crystal & symmetry & case & method & result \\
\hline
Li3FeN2 & #15 & neutral Li_Fe, cell size N_atoms = 24 & revTPSS & mean density of states in a window of roughly ±0.4 eV centred on EF 0.259 states/eV per atom; spin polarization around the Fermi energy 15.82 %; total magnetization of the cell 6.53 Bohr magnetons; max. atomic spin moment ms 1.958 Bohr magnetons \\
ZrTa3C4 & #221 & - & DFT (PBEsol) & mean density of states in a window of roughly ±0.4 eV centred on EF 0.299 states/eV per atom; Hill shear modulus 225.6 GPa; VRH-averaged elastic modulus E 547.2 GPa; highest phonon frequency at q = 0 for the cell used in the calculation 664.7 cm-1; enthalpy of mixing ΔH_mix from the Fm-3m end members ZrC and TaC -7.368 meV atom⁻¹; ν (Hill average) 0.213 \\
face-centered cubic Ag & - & - & DFT-LDA & mean density of states in a window of roughly ±0.4 eV centred on EF 0.269 states/eV per atom \\
BeAl2Rh3 & #164 & - & DFT-LDA & mean density of states in a window of roughly ±0.4 eV centred on EF 0.189 states/eV per atom; enthalpy of mixing ΔH_mix from the Pm-3m end members BeRh and AlRh -23.05 meV atom⁻¹ \\
Hf2ZrC2N & #156 & Sn_Hf (next to 6 C), 25% Sn doping, +2.4% biaxial strain in the (0001) plane & DFT (PBE) & mean density of states in a window of roughly ±0.4 eV centred on EF 0.226 states/eV per atom \\
HfTiZr2Nb2N6 & #38 & - & DFT-LDA & mean density of states in a window of roughly ±0.4 eV centred on EF 0.416 states/eV per atom \\
SrInCdSb2 & P3m1 & Sn substituting for Sb (next to 1 Cd and 3 In), 8.33% Sn & r2SCAN meta-GGA & mean density of states in a window of roughly ±0.4 eV centred on EF 0.258 states/eV per atom \\
HfZr2TaS8 & - & Lu_Zr (site 1 of 2) in a sheet, 1 out of 4 & DFT (PBEsol) & mean density of states in a window of roughly ±0.4 eV centred on EF 0.193 states/eV per atom \\
Sn3GeSb4 & #164 & - & DFT (PBE) & mean density of states in a window of roughly ±0.4 eV centred on EF 0.487 states/eV per atom \\
ZrTi4N5 & #12 & - & r2SCAN+rVV10 & mean density of states in a window of roughly ±0.4 eV centred on EF 0.408 states/eV per atom \\
NbV4C3 & P63/mmc & at 5 GPa & r2SCAN meta-GGA & mean density of states in a window of roughly ±0.4 eV centred on EF 0.592 states/eV per atom \\
W2MoReTe8 & #6 & under biaxial strain of +0.8% in the (001) plane & DFT (PBE) & mean density of states in a window of roughly ±0.4 eV centred on EF 0.395 states/eV per atom \\